derived from diffusion Monte Carlo on cohesion (with LDA's fixed nodes) and from the RPA on formation and cohesion (on r2SCAN's orbitals) predicts that antifluorite lithium sulphide (space group Fm-3m, #225) has an amount by which the random phase approximation underestimates the cohesive energy of 0.17 eV/atom.